DFT results

- HfRh₆Al₅ in Cmmm: r²SCAN ε2^inter(0.5 eV) 39, ε2^inter(0.75 eV) 31, ε2^inter(1 eV) 25, ε2^inter(1.25 eV) 23, ε2^inter(1.5 eV) 18, ε2^inter(2 eV) 15
- BaCaTi₂O₆ in Amm2: r²SCAN clamped-ion dielectric permittivity ε(∞) 4.82, vibrational part of the static dielectric constant 26.9, refractive index n 2.20, birefringence Δn 0.150, sub-gap reflectivity R 0.140, αel 17.0 Å³ per formula unit
- Cu₂CoGa in P4/mmm: r²SCAN minimum Co–Ga interatomic distance 2.54 Å, closest Cu–Cu contact distance 2.54 Å
- BaSnF6 in Fm-3m: revTPSS cell volume per atom 24.1 Å^3/atom
- Rb₂CoI₅ in I4mm: r2SCAN+U+rVV10 μ_0M_s 0.070 T, spin polarization ratio at the Fermi level 99 %
- tetragonal YNbO4 in I41/a, Mg on Y's site: r2SCAN with HSE06 band edges unpaired-electron count n_unp at a net charge of +2 1, unpaired-electron count n_unp at a net charge of +1 0.00, unpaired-electron count n_unp at a net charge of -1 0.00
- P42/nmc HfO2(101) on P63/mmc MoTe2(0001): r2SCAN+rVV10 ideal work of separation 0.499 J/m2, minimum interfacial distance 3.29 Å, interface dipole barrier 0.559 eV
- Ce6Ga2ON in Fm-3m: MS-PBEl total magnetic moment per atom 0.44 μB per atom
- IrAg₂Zn₈ in Immm, (001) slab, 11.3 Å thick layer: OFR2 (remark: doubtful) average DOS within approximately ±0.2 eV of the Fermi level 0.336 states/eV per atom
- Zn(NO3)2 in R-3, electrons: HSE06 + spin-orbit coupling (remark: The electrons are so heavy that they may hop rather than move in bands, which the calculation assumes) absolute Seebeck coefficient S(T = 900 K) at doping level N = 1e+18 cm⁻³ -866 μV K⁻¹, absolute Seebeck coefficient S(T = 900 K) at doping level N = 1e+19 cm⁻³ -668 μV K⁻¹, absolute Seebeck coefficient S(T = 900 K) at doping level N = 1e+20 cm⁻³ -470 μV K⁻¹, absolute Seebeck coefficient S(T = 900 K) at doping level N = 1e+21 cm⁻³ -273 μV K⁻¹
- P21/c ZrO2(11-1) on F-43m CdTe(100): r2SCAN+rVV10 ideal work of separation 0.45 J/m2, minimum interfacial distance 2.37 Å, interface dipole barrier -0.62 eV
- MnTiWO₆ in P3̄1c: r2SCAN+U elastic shear modulus 64.9 GPa, Young's modulus 168 GPa, transverse contraction ratio 0.29, D_calc 6.19 g/cc, bulk modulus B 121 GPa, universal anisotropy index A^U 0.70